With r2SCAN, we obtain for Ba3Sr13 in Amm2 a volume of the unit cell (32 atoms) of 1833 Å³.